Computed values

When Nb substituting for Si (Nb<sub>Si</sub>) in As1 P1 Si1 Zn1 (space group Cc, monoclinic) is calculated with DD-RSH-CAM, the (+/0) thermodynamic transition level above the valence band edge is 0.48 eV, the (+/0) thermodynamic transition level below the conduction band edge is 1.36 eV, the (0/-) thermodynamic transition level above the valence band edge is 1.30 eV and the (0/-) thermodynamic transition level below the conduction band edge is 0.54 eV.
We ran r2SCAN with spin–orbit coupling on Cs1 Ga1 O3 Rb2 (space group C2/m, monoclinic) and found that its magnitude of the valence-band spin splitting is 0.00 meV, its valence-band spin-splitting coefficient α is 0.00 eV Å, its spin-orbit-induced spin splitting in the conduction band is 0.00 meV and its spin-splitting parameter α of the conduction band is 0.00 eV Å.
When Al2 Ge1 Te1 (space group I-42d, tetragonal) is calculated with r2SCAN+rVV10, the rms displacement of Al along c at 298 K is 0.106 Å, the root-mean-square displacement of aluminum perpendicular to the c axis at 298 K is 0.107 Å, the rms displacement of Ge along c at 298 K is 0.097 Å, the root-mean-square displacement of germanium perpendicular to the c axis at 298 K is 0.101 Å, the rms displacement of Te along c at 298 K is 0.097 Å and the root-mean-square displacement of tellurium perpendicular to the c axis at 298 K is 0.096 Å.
When Mn4 Ta1 Zr1 (space group F-43m, cubic) is calculated with HSE06 (remark: doubtful), the lowest optical-branch frequency at the BZ center (negative for an imaginary mode) is 94.61 cm-1.
When holes in monazite-type CaSO4 (space group P21/c) is calculated with HSE06 with spin–orbit coupling (remark: The holes are so heavy that they may hop rather than move in bands, which the calculation assumes), the (PF/τ)_max (300 K) is 11 ×10¹⁰ W/(m K² s), the (PF/τ)_max (600 K) is 14 ×10¹⁰ W/(m K² s) and the (PF/τ)_max (900 K) is 14 ×10¹⁰ W/(m K² s).
When Cl5 F3 Pt2 (space group Cm, monoclinic) is calculated with HSE06, the m<sub>e</sub>* is 0.68 m₀.
We ran PBEsol with spin–orbit coupling on Ni1 P1 Ta4 (space group P4/mcc, tetragonal) and found that its electron-phonon coupling parameter λ<sub>ep</sub> is 0.55, its relative contribution of the three lowest phonon branches to λ is 14 %, its superconducting critical temperature T<sub>c</sub> is 1.9 K, its T<sub>c</sub> (anisotropic) is 2.1 K, its McMillan T<sub>c</sub> is 2.1 K and its superconducting transition temperature from the Allen–Dynes formula is 2.2 K.
We ran HSE06 on interstitial O in YOF (space group Pnma) and found that its (2+/0) thermodynamic transition level above the valence band edge is 0.95 eV, its (2+/0) thermodynamic transition level below the conduction band edge is 5.71 eV, its (0/2-) thermodynamic transition level above the valence band edge is 2.09 eV and its (0/2-) thermodynamic transition level below the conduction band edge is 4.57 eV.
We ran HSE06 with spin–orbit coupling on electrons as charge carriers in P1 Sn1 Sr1 (space group P4/nmm, tetragonal) and found that its absolute Seebeck coefficient S(T = 900 K) at doping level N = 1e+20 cm⁻³ is -7 μV/K.
When Pd3TeS3Se2 (space group Cm) is calculated with PBEsol, the lowest optical-branch frequency at the BZ center (negative for an imaginary mode) is 80.96 cm-1.
When the (100) facet of N5 Sc4 Zr1 (space group Cmmm, orthorhombic) is calculated with r²SCAN, the surface formation energy is 1.4 J/m2.
We ran PET-OMAD-S (machine-learned potential) on In3 Pt4 Sn1 (space group I4/mmm, tetragonal) (remark: without LO-TO splitting) and found that its maximum zone-center phonon frequency (no LO-TO splitting) is 186 cm-1.